KIrSe2 [P-3m1]; r²SCAN; unit cell volume 92.71 Å³; number of atoms in the cell 4
HfTe2 [No. 164]; PET-OMAD-S (machine-learned potential); unit cell volume (Z = 1) 86.94 Å³; volume per atom 28.98 Å³
Ga7GeAs3S4 [No. 6]; r2SCAN+rVV10; volume of the unit cell 331.5 Å³; number of atoms in the cell 15
FeW [No. 194]; r²SCAN; volume of the conventional unit cell (Z = 6) 164.2 Å³